Calculations on SiS2-type beryllium chloride with revPBE (remark: it relaxed far from the starting structure) yield a unit-cell volume of 491.8 Å³ and a number of formula units Z of 4.
With DFT-HSE06, we obtain for β-quartz silicon dioxide a unit-cell volume of 123.0 Å³, a number of formula units Z of 3 and a volume per atom of 13.67 Å³.
Calculations on Au$_2$Al (space group C2/m) with r2SCAN+SOC yield a unit-cell volume (Z = 4) of 203.1 Å³.
Calculations on gamma-sodium ferrite with DFT-r2SCAN yield a unit-cell volume (16 atoms) of 220.2 Å³.